Simulation summary

Sr2Sc6O3 (I4/mmm) was studied in r2SCAN meta-GGA, where its conventional cell volume equals 438.2 Å³, its number of formula units Z equals 2 and its volume per atom equals 19.92 Å³.
Al2CaTe4 (#111) was studied in SCAN0, where its cell volume equals 255.5 Å³ and its number of formula units Z equals 1.
Li2BaO2 (P-3m1) was studied in MACE-MPA-0 (machine-learned potential), where its unit cell volume (5 atoms) equals 70.46 Å³ and its volume per atom equals 14.09 Å³.
GaAlTe3 (Cc) was studied in HSE06 hybrid DFT, where its cell volume equals 643.8 Å³ and its number of atoms in the cell equals 20.